First-principles data

1. Ca1 Cs6 Sn8 (Pa-3), (100) surface plane: r2SCAN meta-GGA surface energy 0.18 J m-2
2. barium tellurate (Pbcn), (101) surface plane: r2SCAN meta-GGA surface energy 0.56 J m-2
3. L10 TiGa (P4/mmm), (100) surface plane: r2SCAN meta-GGA surface energy 1.91 J m-2
4. HfTi3C4 (Cmmm), (010) surface: r2SCAN meta-GGA surface energy 1.78 J m-2
5. Al6 Br1 F1 Na4 O24 Si6 Tl4 (P2), (11-1) surface plane: r2SCAN meta-GGA surface energy 0.99 J m-2
6. Al1 N1 O1 Zn1 (Pmc21), (110) surface plane, Al1 N1 O1 Zn1-terminated, with Al1 N1 O1 Zn1 beneath: r2SCAN meta-GGA surface energy 1.81 J m-2
7. bismuth orthosilicate (I-43d), (100) surface plane: r2SCAN+rVV10 surface energy 1.18 J m-2
8. Li2 Mn1 O8 W2 (P-1), (-111) surface plane: r2SCAN+U surface energy 0.71 J m-2
9. Cr1 N7 Ni2 Th4 (Immm), (001) surface plane: r2SCAN+rVV10 surface energy 1.63 J m-2
10. Hf4Zr8C8S5 (P-6m2), (0001) surface: r2SCAN meta-GGA surface energy 0.85 J m-2
11. Br5 Te4 U1 (P-1), (001) surface plane, Br-terminated, with Br and Br beneath: r2SCAN+rVV10 surface energy 0.15 J m-2
12. Nd7 O24 Ru8 Th1 (Pm), (10-1) surface plane: r2SCAN meta-GGA surface energy 1.44 J m-2